Computed values

- RbCr2SnO8 (space group C2/m, #12): r2SCAN+U ρλ product along the least favorable axis 780 ×10⁻¹⁶ Ω m², degree of transport spin polarisation 100 %
- Cs3(NH3)4F3 (space group I-43d, #220): r2SCAN meta-GGA conduction-band density-of-states effective mass 0.44 m₀, effective density of states for electrons at T = 300 K 7.4e+18 cm^-3, ΔE to next CB 1.53 eV, effective mass of a hole (m*h) 8.3 m₀, DOS effective mass m*_DOS (holes) 11 m₀, valence band effective density of states Nv at 300 K 9.2e+20 cm^-3
- Pnma Mg2SiO4(010)/Pmc2_1 ScAlN2(010) [wurtzite (10-10)] stack, lattice match 2: r2SCAN+rVV10 W_sep 2.15 J m⁻², shortest film–substrate distance 2.08 Å, interface dipole 0.179 eV
- Sc5ZnIn3 (space group P6_3/mcm, #193): r2SCAN meta-GGA shear modulus 48.8 GPa, Young's modulus E 119 GPa, transverse contraction ratio 0.22, density 5.26 g/cm^3, K 71.5 GPa, universal anisotropic index 0.12
- KLiInCl3 (space group P21/m): r2SCAN+rVV10 shortest Li–Cl bond length 2.31 Å, shortest In–Cl bond length 2.76 Å, shortest K–Cl bond length 3.07 Å
- LuNi2Si2 (space group I4/mmm, #139): r2SCAN meta-GGA ε″ (interband, 0.5 eV) 50, ε″ (interband, 0.75 eV) 44, ε″ (interband, 1 eV) 27, ε″ (interband, 1.25 eV) 17, ε″ (interband, 1.5 eV) 14, ε″ (interband, 2 eV) 9.7
- Zr5ZnSb3 (space group P6_3/mcm, #193): r2SCAN meta-GGA rms atomic displacement of zirconium per Cartesian direction at 0 K 0.036 Å, rms atomic displacement of zinc per Cartesian direction at 0 K 0.042 Å, rms atomic displacement of antimony per Cartesian direction at 0 K 0.034 Å
- MgNiRh2C (space group P4/mmm, #123): r2SCAN meta-GGA elastic stiffness C11 398 GPa, elastic stiffness C12 136 GPa, elastic stiffness C13 121 GPa, elastic stiffness C33 340 GPa, elastic stiffness C44 74.9 GPa, elastic stiffness C66 96.9 GPa
- 3R-Lu2CCl2, at 4.5 GPa: HSE06+D3(BJ) lowest optical phonon frequency at Γ (imaginary shown as negative) 101.8 cm^-1
- Al5As3Se3 (space group Pmm2, #25): r2SCAN meta-GGA specific heat at constant volume at 298 K 0.408 J/g·K
- ZnO (space group P3m1, #156): r2SCAN meta-GGA largest linear electro-optic coefficient 4.19 pm/V, (n³r)_max 39.3 pm/V, highest n³r normalized by the relative permittivity in the field direction 4.14 pm/V
- LiCaInN2 (space group P2_1/c, #14): r2SCAN meta-GGA conduction-band effective mass at 5° from the a axis 0.18 m₀, electron effective mass me* at 5° from the (001) normal 0.26 m₀, electron effective mass along the b axis 0.28 m₀
- Cu2HgGeSeS3 (space group Cm, #8): r2SCAN meta-GGA elastic stiffness C11 127 GPa, elastic stiffness C12 38.0 GPa, elastic stiffness C13 60.4 GPa, elastic stiffness C22 117 GPa, elastic stiffness C23 61.7 GPa, elastic stiffness C33 91.4 GPa
- Ruddlesden-Popper Sr3Fe2O6: r2SCAN meta-GGA mean atomic volume 14 Å³ per atom
- (110) LaMoO4 surface (space group Cmcm, #63), terminated by 2 O over Mo: r2SCAN+U change in distance of the outermost O atoms from the slab midplane on relaxation -0.02 Å
- (110) rutile NbO2 surface (space group P4_2/mnm, #136): r2SCAN+rVV10 surface energy γ 1.3 J m⁻²